Computed values

r2SCAN predicts that Zr2Au3 (I4/mmm) has an E_f of -0.59 eV/atom.
r2SCAN predicts that BiTaS4 (Pnna) (remark: doubtful: it includes the strain energy of another functional's geometry) has an E_f of -0.62 eV/atom.
SG4 predicts that AlGaGe4Sb2 (I-4) has an E_f of 0.08 eV/atom.
r2SCAN predicts that Li6CuB4O10 (P1) has an E_f of -2.30 eV/atom.
r2SCAN gives Rh6CuIn3Ga2 (Cmmm) an E_f of -0.51 eV/atom.
r2SCAN predicts that Mg3Sc3Cu2 (P-62m) has an E_f of -0.12 eV/atom.
PBEsol gives MnOsCo6Ga4 (I4/mmm) an E_f of -0.18 eV/atom.
r2SCAN+rVV10 predicts that C26H32Cl4N4O2Pt (P-1) has an E_f of -0.15 eV/atom.